Pr2Ni2Sn [Immm] / r2SCAN meta-GGA / bulk modulus B: 82 GPa
FeRuRh6 [P4/mmm, no. 123] / r2SCAN meta-GGA / bulk modulus B: 268 GPa